## Ca3Sn2S7 (P6_3)
r²SCAN+rVV10 results
stiffness matrix element C11: 64.3 GPa
stiffness matrix element C12: 33.0 GPa
stiffness matrix element C13: 30.7 GPa
stiffness matrix element C33: 112 GPa
stiffness matrix element C44: 21.3 GPa

## La3Zn2Ge2 (Immm)
r²SCAN results
stiffness matrix element C44: 31.8 GPa
stiffness matrix element C55: 39.6 GPa
stiffness matrix element C66: 54.5 GPa

## Ni2RuIrAl4 (R-3m)
r²SCAN results
stiffness matrix element C11: 330 GPa
stiffness matrix element C12: 150 GPa
stiffness matrix element C13: 115 GPa
stiffness matrix element C33: 364 GPa

## Ba2Pd6SiAs (R-3m)
r²SCAN results
stiffness matrix element C11: 140 GPa
stiffness matrix element C12: 74.3 GPa
stiffness matrix element C13: 72.2 GPa
stiffness matrix element C33: 129 GPa
stiffness matrix element C44: 21.0 GPa
stiffness matrix element C14: -11.7 GPa

## Mn2IrTe6 (P-31m)
r²SCAN+rVV10 results
stiffness matrix element C11: 84.7 GPa
stiffness matrix element C12: 33.8 GPa
stiffness matrix element C13: 28.9 GPa
stiffness matrix element C33: 43.1 GPa
stiffness matrix element C44: 17.4 GPa
stiffness matrix element C15: 9.0 GPa

## NaZn4As3 (R-3m)
r²SCAN results
stiffness matrix element C11: 124 GPa
stiffness matrix element C12: 40.3 GPa
stiffness matrix element C13: 20.1 GPa
stiffness matrix element C33: 65.2 GPa
stiffness matrix element C44: 20.2 GPa
stiffness matrix element C14: 3.0 GPa

## LaPt2Ga5 (Immm)
r²SCAN results
stiffness matrix element C11: 160 GPa
stiffness matrix element C12: 84.2 GPa
stiffness matrix element C13: 58.4 GPa
stiffness matrix element C22: 161 GPa
stiffness matrix element C23: 88.9 GPa
stiffness matrix element C33: 176 GPa

## Hf6PtSn (Pm-3)
r²SCAN results
stiffness matrix element C11: 247 GPa
stiffness matrix element C12: 69.7 GPa
stiffness matrix element C44: 39.9 GPa

## Bi2GaAlO6 (P21/c)
r²SCAN results
stiffness matrix element C46: 0.9 GPa

## Ba11Ta6S26 (P1)
r²SCAN+rVV10 results
stiffness matrix element C44: 11.1 GPa
stiffness matrix element C55: 11.0 GPa
stiffness matrix element C66: 20.3 GPa
stiffness matrix element C14: 1.2 GPa
stiffness matrix element C15: 2.2 GPa
stiffness matrix element C16: -1.5 GPa

## SrLaN4 (C2)
r²SCAN results
stiffness matrix element C11: 153 GPa
stiffness matrix element C12: 59.6 GPa
stiffness matrix element C13: 55.2 GPa
stiffness matrix element C22: 133 GPa
stiffness matrix element C23: 68.8 GPa
stiffness matrix element C33: 124 GPa

## alpha-zirconium nitride iodide
r²SCAN+rVV10 results
stiffness matrix element C44: 9.5 GPa
stiffness matrix element C55: 15.0 GPa
stiffness matrix element C66: 71.9 GPa